formula & space group & system & functional & remark & result \\
\hline
gallium nitride & - & Zn–vacancy complex (ZnGa–VGa) & HSE & Zn_Ga–v_Ga(-4) may not be converged; Zn_Ga–v_Ga can rearrange into a lower defect & trap level Et − Ev (4−/3−) 3.14 eV; trap depth Ec − Et (4−/3−) 0.06 eV \\
B2Ir3Np & P6/mmm, hexagonal & 237Np Mössbauer resonance & r²SCAN & - & Np Mössbauer isomer shift with respect to NpAl2 6 mm/s \\
Hg4RhNi & I4/mmm & - & PBEsol+DMFT & - & largest screened d-shell local moment in the paramagnetic phase 0.109 μB; maximum instantaneous local moment of a d shell 1.047 μB; quasiparticle mass enhancement 1/Z 1.267 \\
bismuth dioxide & Pmc21, orthorhombic & - & r²SCAN & - & electron effective mass me* along the a direction 0.61 m₀; electron effective mass along [001] 1.6 m₀; electron effective mass along [010] 11 m₀ \\
Au(110) (Fm-3m)/Mg2GeO4(110) (Fd-3m) junction, lattice match 2 & - & - & r2SCAN+rVV10 & - & minimum interfacial distance 2.24 angstrom; interface dipole (ID) -0.736 eV \\
Ag3SF & C2/m & - & r²SCAN & - & B/G 4.53; longitudinal speed of sound 2.81 km/s; transverse speed of sound 1.16 km/s; average acoustic velocity 1.31 km/s; Debye characteristic temperature 151 K; minimum lattice thermal conductivity 0.43 W m⁻¹ K⁻¹ \\
Cu2GeHgTe4 & I-4, tetragonal & - & r2SCAN+rVV10 & - & G-modulus 22 GPa; Young modulus 58 GPa \\
Co2ScSn & P63/mmc, hexagonal & - & r²SCAN & - & EFG Vzz (Sc) 5.59 ×10²¹ V/m²; EFG asymmetry (Sc) 0.10; size of the Sc NMR quadrupolar coupling CQ 29.7 MHz; highest nuclear quadrupole resonance frequency of scandium 6.37 MHz; EFG Vzz (Co) 1.57 ×10²¹ V/m²; EFG asymmetry (Co) 0.86 \\